Compound  Space group  Case  Method  Remark  Result
Ag$_3$SbSe$_2$S$_2$  C2  interstitial H atom (H$_{i}$), in the growth that favours it most  r²SCAN+rVV10 with HSE06 band edges  -  defect formation energy at the valence band maximum (q = +1) 0.50 eV; defect formation energy at the valence band maximum (q = 0) 1.39 eV; defect formation energy at the valence band maximum (q = -1) 2.30 eV
Na2Ga2GeO6  C2/m  Ge vacancy, in the growth that favours it most  r²SCAN with HSE06 band edges  further charges may be stable  defect formation energy at the valence band maximum (q = +1) 5.60 eV; defect formation energy at the valence band maximum (q = 0) 7.01 eV; defect formation energy at the valence band maximum (q = -1) 9.26 eV; defect formation energy at the valence band maximum (q = -2) 11.60 eV; defect formation energy at the valence band maximum (q = -3) 13.77 eV; defect formation energy at the valence band maximum (q = -4) 17.81 eV
CaSc$_2$S$_4$  Pnma  substitutional Li impurity at the Ca site (Li$_{Ca}$), in the growth that favours it most  r²SCAN with HSE06 band edges  further charges may be stable  defect formation energy at the valence band maximum (q = +1) 2.01 eV; defect formation energy at the valence band maximum (q = 0) 1.46 eV; defect formation energy at the valence band maximum (q = -1) 1.50 eV
half-Heusler ZrNiSn  F-43m  C on Sn's site, in the growth that favours it most  r²SCAN with HSE06 band edges  -  defect formation energy at the valence band maximum (q = +2) 4.93 eV; defect formation energy at the valence band maximum (q = +1) 4.63 eV; defect formation energy at the valence band maximum (q = 0) 4.62 eV